Computed values

## ordered SrNiRuSi1.5Ge0.5 (C2, monoclinic)
PBEsol+DMFT results
coefficient of the T-linear term in the electronic heat capacity: 4.820 mJ/(mol K²)

## Co3Ni2 (R-3m), (11-20) surface, 3.7 Å film
PBEsol+DMFT results
coefficient of the T-linear term in the electronic heat capacity: 134.95 mJ/(mol K²)

## PtTiSi (Pnma, orthorhombic)
PBEsol+DMFT results
coefficient of the T-linear term in the electronic heat capacity: 1.302 mJ/(mol K²)

## Ru3Re (P6_3/mmc, hexagonal)
PBEsol+DMFT results
coefficient of the T-linear term in the electronic heat capacity: 6.348 mJ/(mol K²)

## Sn4Cu2Pd (R-3m, rhombohedral)
PBEsol+DMFT results
coefficient of the T-linear term in the electronic heat capacity: 5.943 mJ/(mol K²)

## La5Si4 (P4_12_12, tetragonal)
DFT-r2SCAN results
energy above hull (E_hull): 6 meV atom⁻¹
E_coh: 5.03 eV atom⁻¹
DOS at the Fermi level: 0.71 per eV per atom
unrenormalized Sommerfeld coefficient γ_0: 14.94 mJ/(mol K²)
theoretical density: 5.25 g/cm³
expt.: density 5.372 g/cm³ (X-ray)

## Ba3SrPd (Pm-3m)
DFT-r2SCAN results
energy above hull (E_hull): 34 meV atom⁻¹
E_coh: 2.66 eV atom⁻¹
DOS at the Fermi level: 0.77 per eV per atom
unrenormalized Sommerfeld coefficient γ_0: 9.10 mJ/(mol K²)
theoretical density: 3.83 g/cm³

## CuNiY (Pmma, orthorhombic)
PBEsol+DMFT results
coefficient of the T-linear term in the electronic heat capacity: 6.411 mJ/(mol K²)

## TaTi2Ge2 (P4/mbm, tetragonal)
PBEsol+DMFT results
coefficient of the T-linear term in the electronic heat capacity: 5.950 mJ/(mol K²)

## Ba5GeSi2 (I4/mcm)
DFT-r2SCAN results
energy above hull (E_hull): 19 meV atom⁻¹
E_coh: 3.45 eV atom⁻¹
DOS at the Fermi level: 0.35 per eV per atom
unrenormalized Sommerfeld coefficient γ_0: 6.64 mJ/(mol K²)
theoretical density: 4.49 g/cm³

## SnGa4Cu3La2 (P-4m2, tetragonal)
DFT-r2SCAN results
energy above hull (E_hull): 41 meV atom⁻¹
E_coh: 3.93 eV atom⁻¹
DOS at the Fermi level: 0.37 per eV per atom
unrenormalized Sommerfeld coefficient γ_0: 8.6 mJ/(mol K²)
theoretical density: 7.40 g/cm³
formation energy per atom including spin-orbit coupling: -0.518 eV atom⁻¹

## CuPtCa3 (Pmmn, orthorhombic)
DFT-r2SCAN results
energy above hull (E_hull): 73 meV atom⁻¹
E_coh: 3.64 eV atom⁻¹
DOS at the Fermi level: 0.49 per eV per atom
unrenormalized Sommerfeld coefficient γ_0: 5.80 mJ/(mol K²)
theoretical density: 4.89 g/cm³
formation energy per atom including spin-orbit coupling: -0.459 eV atom⁻¹

## GaIn2Y5 (Pbam, orthorhombic)
DFT-r2SCAN results
energy above hull (E_hull): 41 meV atom⁻¹
E_coh: 4.07 eV atom⁻¹
DOS at the Fermi level: 0.67 per eV per atom
unrenormalized Sommerfeld coefficient γ_0: 12.56 mJ/(mol K²)
theoretical density: 5.59 g/cm³

## Co2Sc5Te (I4/mcm, tetragonal)
DFT-r2SCAN results
energy above hull (E_hull): 52 meV atom⁻¹
E_coh: 4.43 eV atom⁻¹
DOS at the Fermi level: 0.67 per eV per atom
unrenormalized Sommerfeld coefficient γ_0: 12.72 mJ/(mol K²)
theoretical density: 4.90 g/cm³
formation energy per atom including spin-orbit coupling: -0.445 eV atom⁻¹

## C8H10CoN4O6S2 (P-1, triclinic)
r2SCAN+rVV10 results
vibrational entropy S_vib at T = 50 K: 31 J/(mol K)
vibrational entropy S_vib at T = 100 K: 99 J/(mol K)
vibrational entropy S_vib at T = 200 K: 236 J/(mol K)
vibrational entropy S_vib at T = 298 K: 353 J/(mol K)
vibrational entropy S_vib at T = 600 K: 654 J/(mol K)
vibrational entropy S_vib at T = 1000 K: 949 J/(mol K)

## V3IrTe8 (C2/m, monoclinic)
r2SCAN+rVV10 results
energy above hull (E_hull): 85 meV atom⁻¹
E_coh: 3.95 eV atom⁻¹
DOS at the Fermi level: 0.37 per eV per atom
unrenormalized Sommerfeld coefficient γ_0: 10.3 mJ/(mol K²)
theoretical density: 7.28 g/cm³
formation energy per atom including spin-orbit coupling: -0.405 eV atom⁻¹